Calculated properties

BeS₄Zn₃ (P4̄3m), temperature: 300, mass of: Be, mass: 65.4 / Boltzmann equation in r²SCAN, with Be's mass set to 65.4 / share of κ_lat due to interband phonon tunnelling at 300 K (r2SCAN, Boltzmann equation, mass substitution on one element) 0.99 % / four-phonon scattering fraction for heat-carrying modes at 300 K from the Boltzmann transport equation with r2SCAN and an altered atomic mass for one element 11.0 % / Λ_50 at 300 K (phonon BTE, r2SCAN, mass of one element changed) 239.9 nm / BTE-calculated LTC along the a axis at 300 K using r2SCAN with one element assigned a different mass 25.11 W m-1 K-1 / b-direction κ_ph at 300 K from the Peierls–Boltzmann equation at the r²SCAN level, with one element assigned a different atomic mass 25.11 W m-1 K-1 / κ_ph ∥ c (300 K, phonon BTE, DFT-r2SCAN, modified mass for one element) 25.11 W m-1 K-1
half-Heusler PtSnTi, temperature: 300, mass of: Pt, mass: 106.4 / Boltzmann equation in r²SCAN, with Pt's mass set to 106.4 / share of κ_lat due to interband phonon tunnelling at 300 K (r2SCAN, Boltzmann equation, mass substitution on one element) 0.44 % / four-phonon scattering fraction for heat-carrying modes at 300 K from the Boltzmann transport equation with r2SCAN and an altered atomic mass for one element 3.9 % / Λ_50 at 300 K (phonon BTE, r2SCAN, mass of one element changed) 99.6 nm / BTE-calculated LTC along the a axis at 300 K using r2SCAN with one element assigned a different mass 17.89 W m-1 K-1 / b-direction κ_ph at 300 K from the Peierls–Boltzmann equation at the r²SCAN level, with one element assigned a different atomic mass 17.89 W m-1 K-1 / κ_ph ∥ c (300 K, phonon BTE, DFT-r2SCAN, modified mass for one element) 17.89 W m-1 K-1
GeSiS4 (I-4), temperature: 300, mass of: Ge, mass: 28.1 / Boltzmann equation in r²SCAN, with Ge's mass set to 28.1 / share of κ_lat due to interband phonon tunnelling at 300 K (r2SCAN, Boltzmann equation, mass substitution on one element) 1.00 % / four-phonon scattering fraction for heat-carrying modes at 300 K from the Boltzmann transport equation with r2SCAN and an altered atomic mass for one element 11.0 % / Λ_50 at 300 K (phonon BTE, r2SCAN, mass of one element changed) 43.8 nm / BTE-calculated LTC along the a axis at 300 K using r2SCAN with one element assigned a different mass 10.10 W m-1 K-1 / b-direction κ_ph at 300 K from the Peierls–Boltzmann equation at the r²SCAN level, with one element assigned a different atomic mass 10.10 W m-1 K-1 / κ_ph ∥ c (300 K, phonon BTE, DFT-r2SCAN, modified mass for one element) 12.97 W m-1 K-1
chalcopyrite magnesium silicon arsenide, temperature: 300, mass of: Mg, mass: 63.5 / Boltzmann equation in r²SCAN, with Mg's mass set to 63.5 / share of κ_lat due to interband phonon tunnelling at 300 K (r2SCAN, Boltzmann equation, mass substitution on one element) 1.07 % / four-phonon scattering fraction for heat-carrying modes at 300 K from the Boltzmann transport equation with r2SCAN and an altered atomic mass for one element 8.5 % / Λ_50 at 300 K (phonon BTE, r2SCAN, mass of one element changed) 189.1 nm / BTE-calculated LTC along the a axis at 300 K using r2SCAN with one element assigned a different mass 13.77 W m-1 K-1 / b-direction κ_ph at 300 K from the Peierls–Boltzmann equation at the r²SCAN level, with one element assigned a different atomic mass 13.77 W m-1 K-1 / κ_ph ∥ c (300 K, phonon BTE, DFT-r2SCAN, modified mass for one element) 12.57 W m-1 K-1
BaCa₂O₁₈Sn₃Te₃ (P312), temperature: 300, mass of: Ba, mass: 226.0 / Boltzmann equation in r²SCAN, with Ba's mass set to 226 / share of κ_lat due to interband phonon tunnelling at 300 K (r2SCAN, Boltzmann equation, mass substitution on one element) 5.22 % / four-phonon scattering fraction for heat-carrying modes at 300 K from the Boltzmann transport equation with r2SCAN and an altered atomic mass for one element 5.3 % / Λ_50 at 300 K (phonon BTE, r2SCAN, mass of one element changed) 24.1 nm / BTE-calculated LTC along the a axis at 300 K using r2SCAN with one element assigned a different mass 6.71 W m-1 K-1 / b-direction κ_ph at 300 K from the Peierls–Boltzmann equation at the r²SCAN level, with one element assigned a different atomic mass 6.71 W m-1 K-1 / κ_ph ∥ c (300 K, phonon BTE, DFT-r2SCAN, modified mass for one element) 2.19 W m-1 K-1